{"compound": "Mn₂Rh₃Zn", "space_group": "Cmmm", "method": "r2SCAN", "nearest neighbours (Rh–Zn) [Å]": 2.59, "nearest neighbours (Mn–Rh) [Å]": 2.61}
{"compound": "FeCo₆", "space_group": "C2/m", "method": "r2SCAN", "field gradient Vzz (Fe) [×10²¹ V/m²]": 0.40, "field gradient's asymmetry (Fe)": 0.67}
{"compound": "PbMoO₄", "space_group": "I4₁/amd", "system": "in the unit cell of BaMoO₄", "method": "r²SCAN+rVV10", "mean electron mass [electron masses]": 0.93}
{"compound": "ordered In₀.₂₅Al₀.₇₅P", "space_group": "P4̄3m", "method": "r2SCAN", "remark": "without LO-TO splitting", "top optical phonon [cm⁻¹]": 426}
{"compound": "Ni₃(PO₄)₂·8H₂O", "space_group": "C2/m", "experiment": "refractive index = 1.68 (arupite, at 589 nm, greatest principal value)", "method": "r²SCAN+U+rVV10 and HSE06", "electronic permittivity": 2.67, "ionic permittivity": 2.84, "refractive index": 1.64, "birefringence": 0.054, "reflectance below the gap": 0.058, "electronic polarisability [Å³ per formula unit]": 24.3}
{"compound": "Fm-3m Mg2Sn(111) on P-3m1 HfS2(0001)", "method": "r²SCAN+rVV10", "work of separation [J/m²]": 0.589, "shortest distance across [Å]": 2.51, "interface dipole [eV]": -1.73}
{"compound": "Fe₂TiSi(1 1 0) surface", "space_group": "Fm3̄m", "method": "RPBE", "adsorption energy of N by RPBE [eV]": -1.62}
{"compound": "Mg3Ag4Ga2", "space_group": "C2/m", "method": "r2SCAN", "colour CIELAB (L*)": 87, "colour CIELAB (a*)": -1, "colour CIELAB (b*)": -4, "colour CIELAB (C*)": 4}
{"compound": "PuRuSi", "space_group": "Pnma", "system": "99Ru Mössbauer effect", "method": "r2SCAN", "isomer shift against Ru metal (Ru) [mm/s]": -0.20, "quadrupole coupling (Ru) [mm/s]": 0.29, "field gradient Vzz (Ru) [×10²¹ V/m²]": 3.74, "field gradient's asymmetry (Ru)": 0.43}
{"compound": "BaBiO₃", "space_group": "R3", "method": "r2SCAN", "energy of formation [eV per atom]": -1.90}
{"compound": "CaAgP", "space_group": "P6̄2m", "system": "hole-type charge carriers", "method": "r²SCAN with spin–orbit coupling", "remark": "The undoped crystal's own electrons and holes change the coefficient by 10 μV/K or more up to 10¹⁸ per cm³ at 300 K, up to 10¹⁹ at 600 K and up to 10¹⁹ at 900 K, and the second set's often at heavier doping and lower temperature too. Those values hang on the gap, and on giving electrons and holes the same relaxation time. r2SCAN usually makes a gap too narrow. HSE06 gives these bands a gap of 0.18 eV", "highest power factor over relaxation time (300 K) [×10¹⁰ W/(m K² s)]": 2.1, "highest power factor over relaxation time (600 K) [×10¹⁰ W/(m K² s)]": 5.2, "highest power factor over relaxation time (900 K) [×10¹⁰ W/(m K² s)]": 9.9}
{"compound": "Ta₄NbRu₃", "space_group": "P4/mmm", "method": "r2SCAN", "elastic constant (C11) [GPa]": 384, "elastic constant (C12) [GPa]": 205, "elastic constant (C13) [GPa]": 172, "elastic constant (C33) [GPa]": 416, "elastic constant (C44) [GPa]": 93.0, "elastic constant (C66) [GPa]": 109}